Simulation summary

We ran r2SCAN on trigonal PtLi3H6 (P-3m1) and found that its H s-projected DOS at the Fermi energy is 0.058 per eV per atom of any kind.